Simulation summary

formula & theory & remark & computed band gap [eV] \\
\hline
B1 AsPr & r²SCAN & 4f levels left out & 0.00 \\